When RuFe3V4 (P4/mmm) is calculated with DFT-r2SCAN, the E_above_hull is 117 meV per atom, the E_coh is 4.98 eV atom⁻¹, the density of states at the Fermi level is 0.90 per eV per atom, the band-structure Sommerfeld coefficient γ_band is 16.96 mJ/(mol K²) and the density ρ is 7.75 g/cm3.
We ran DFT-r2SCAN on NiDyGe3 (Cmmm) and found that its E_above_hull is 0.0 meV per atom, its density of states at the Fermi level is 0.25 per eV per atom, its band-structure Sommerfeld coefficient γ_band is 2.90 mJ/(mol K²) and its density ρ is 8.22 g/cm3.
When Ir4CaGe2 (P4_2/mnm) is calculated with DFT-r2SCAN, the E_above_hull is 43 meV per atom, the E_coh is 5.96 eV atom⁻¹, the density of states at the Fermi level is 0.36 per eV per atom, the band-structure Sommerfeld coefficient γ_band is 6.02 mJ/(mol K²), the density ρ is 13.7 g/cm3 and the formation energy with SOC is -0.471 eV atom⁻¹.
We ran DFT-r2SCAN on Nb4Ta2C3As3 (C2/c) and found that its E_above_hull is 23 meV per atom, its E_coh is 6.82 eV atom⁻¹, its density of states at the Fermi level is 0.31 per eV per atom, its band-structure Sommerfeld coefficient γ_band is 8.9 mJ/(mol K²), its density ρ is 9.61 g/cm3 and its formation energy with SOC is -0.727 eV atom⁻¹.
When RuCoMnTa (F-43m) is calculated with DFT-r2SCAN, the E_above_hull is 28 meV per atom, the E_coh is 5.86 eV atom⁻¹, the density of states at the Fermi level is 0.25 per eV per atom, the band-structure Sommerfeld coefficient γ_band is 2.36 mJ/(mol K²), the density ρ is 11.69 g/cm3 and the formation energy with SOC is -0.318 eV atom⁻¹.
We ran DFT-r2SCAN on ZnScLa4 (P4/mmm) and found that its E_above_hull is 55 meV per atom, its E_coh is 3.62 eV atom⁻¹, its density of states at the Fermi level is 1.03 per eV per atom, its band-structure Sommerfeld coefficient γ_band is 14.52 mJ/(mol K²) and its density ρ is 5.75 g/cm3.
We ran DFT-r2SCAN on MnNiP2 (Pmc21) and found that its E_above_hull is 53 meV per atom, its E_coh is 4.15 eV atom⁻¹, its density of states at the Fermi level is 0.35 per eV per atom, its band-structure Sommerfeld coefficient γ_band is 3.32 mJ/(mol K²) and its density ρ is 6.02 g/cm3.
We ran DFT-r2SCAN on Ti2SbS (R3m) and found that its E_above_hull is 112 meV per atom, its E_coh is 4.71 eV atom⁻¹, its density of states at the Fermi level is 0.65 per eV per atom, its band-structure Sommerfeld coefficient γ_band is 6.12 mJ/(mol K²), its density ρ is 5.83 g/cm3 and its formation energy with SOC is -0.997 eV atom⁻¹.
When NpCuLiO4 (Imma) is calculated with r²SCAN+U, the E_above_hull is 145 meV per atom, the density of states at the Fermi level is 0.04 per eV per atom, the band-structure Sommerfeld coefficient γ_band is 0.63 mJ/(mol K²), the density ρ is 6.91 g/cm3 and the DOS(E_F) (with SOC) is 0.14 per eV per atom.
When Tc3U2Si5 (P4/mnc) is calculated with DFT-r2SCAN, the E_above_hull is 0.0 meV per atom, the E_coh is 5.91 eV atom⁻¹, the density of states at the Fermi level is 0.69 per eV per atom, the band-structure Sommerfeld coefficient γ_band is 16.2 mJ/(mol K²), the density ρ is 9.18 g/cm3 and the formation energy with SOC is -0.617 eV atom⁻¹.
When Fe5CoSi2 (P-4m2) is calculated with DFT-r2SCAN, the E_above_hull is 11 meV per atom, the E_coh is 4.93 eV atom⁻¹, the density of states at the Fermi level is 0.57 per eV per atom, the band-structure Sommerfeld coefficient γ_band is 10.80 mJ/(mol K²) and the density ρ is 7.44 g/cm3.
We ran DFT-r2SCAN on AlTi4S8 (R-3m) and found that its E_above_hull is 68 meV per atom, its E_coh is 5.00 eV atom⁻¹, its density of states at the Fermi level is 0.31 per eV per atom, its band-structure Sommerfeld coefficient γ_band is 9.4 mJ/(mol K²) and its density ρ is 3.30 g/cm3.
When BiPd3Sr2 (R-3m) is calculated with DFT-r2SCAN, the E_above_hull is 96 meV per atom, the E_coh is 3.68 eV atom⁻¹, the density of states at the Fermi level is 0.35 per eV per atom, the band-structure Sommerfeld coefficient γ_band is 4.92 mJ/(mol K²), the density ρ is 8.52 g/cm3 and the formation energy with SOC is -0.624 eV atom⁻¹.
We ran DFT-r2SCAN on Sn2PdMgBa (I-4m2) and found that its E_above_hull is 82 meV per atom, its E_coh is 3.50 eV atom⁻¹, its density of states at the Fermi level is 0.39 per eV per atom, its band-structure Sommerfeld coefficient γ_band is 4.55 mJ/(mol K²), its density ρ is 6.31 g/cm3 and its formation energy with SOC is -0.622 eV atom⁻¹.
When tin (Sn) (I4/m) is calculated with DFT-r2SCAN, the E_above_hull is 183 meV per atom, the E_coh is 3.08 eV atom⁻¹, the density of states at the Fermi level is 0.47 per eV per atom, the band-structure Sommerfeld coefficient γ_band is 1.11 mJ/(mol K²), the density ρ is 7.04 g/cm3 and the formation energy with SOC is 0.186 eV atom⁻¹. Experiment gives Sn (I41/amd) a cohesive energy of 3.14 eV per atom (0 K). Experiment gives Sn (grey, Fd-3m) a formation enthalpy of -2.09 kJ/mol (298 K, relative to white Sn). Experiment gives Sn (white tin (β, body-centred tetragonal), I41/amd) a density of 7.3 g/cm³. Experiment gives Sn (β (white), I41/amd) a Sommerfeld coefficient of 1.78 mJ/(mol K²).
We ran DFT-r2SCAN on Rh2Zn (C2/m) and found that its E_above_hull is 75 meV per atom, its E_coh is 4.33 eV atom⁻¹, its density of states at the Fermi level is 0.90 per eV per atom, its band-structure Sommerfeld coefficient γ_band is 6.36 mJ/(mol K²) and its density ρ is 11.02 g/cm3.
We ran DFT-r2SCAN on SrAu11Sn (C2/m) and found that its E_above_hull is 35 meV per atom, its E_coh is 3.49 eV atom⁻¹, its density of states at the Fermi level is 0.27 per eV per atom, its band-structure Sommerfeld coefficient γ_band is 8.2 mJ/(mol K²), its density ρ is 15.27 g/cm3 and its formation energy with SOC is -0.205 eV atom⁻¹.
When Al3Ir2Ti (Pmc2_1) is calculated with DFT-r2SCAN, the E_above_hull is 93 meV per atom, the E_coh is 5.81 eV atom⁻¹, the density of states at the Fermi level is 0.20 per eV per atom, the band-structure Sommerfeld coefficient γ_band is 2.82 mJ/(mol K²), the density ρ is 9.43 g/cm3 and the formation energy with SOC is -0.846 eV atom⁻¹.
We ran DFT-r2SCAN on Cu2Pd (C2/m) and found that its E_above_hull is 6 meV per atom, its E_coh is 4.07 eV atom⁻¹, its density of states at the Fermi level is 0.31 per eV per atom, its band-structure Sommerfeld coefficient γ_band is 2.16 mJ/(mol K²) and its density ρ is 10.18 g/cm3.
We ran r²SCAN+rVV10 on SnLa6Sb5 (C2/m) and found that its E_above_hull is 55 meV per atom, its E_coh is 4.94 eV atom⁻¹, its density of states at the Fermi level is 0.53 per eV per atom, its band-structure Sommerfeld coefficient γ_band is 14.9 mJ/(mol K²), its density ρ is 6.20 g/cm3 and its formation energy with SOC is -1.379 eV atom⁻¹.
When Y3La3Ca (P-1) is calculated with DFT-r2SCAN, the E_above_hull is 48 meV per atom, the E_coh is 3.70 eV atom⁻¹, the density of states at the Fermi level is 1.14 per eV per atom, the band-structure Sommerfeld coefficient γ_band is 18.83 mJ/(mol K²) and the density ρ is 4.66 g/cm3.
When PtNbTi2N (P4/mmm) is calculated with DFT-r2SCAN, the E_above_hull is 90 meV per atom, the E_coh is 6.40 eV atom⁻¹, the density of states at the Fermi level is 0.57 per eV per atom, the band-structure Sommerfeld coefficient γ_band is 6.70 mJ/(mol K²), the density ρ is 9.39 g/cm3 and the formation energy with SOC is -1.143 eV atom⁻¹.
We ran r²SCAN+rVV10 on Np2CrRb2S6 (C2/m) and found that its E_above_hull is 64 meV per atom, its E_coh is 4.69 eV atom⁻¹, its density of states at the Fermi level is 0.29 per eV per atom, its band-structure Sommerfeld coefficient γ_band is 7.6 mJ/(mol K²), its density ρ is 4.86 g/cm3 and its formation energy with SOC is -1.612 eV atom⁻¹.
When Ti2ZrC2 (R-3m) is calculated with DFT-r2SCAN, the E_above_hull is 96 meV per atom, the E_coh is 6.86 eV atom⁻¹, the density of states at the Fermi level is 0.58 per eV per atom, the band-structure Sommerfeld coefficient γ_band is 6.80 mJ/(mol K²) and the density ρ is 5.21 g/cm3.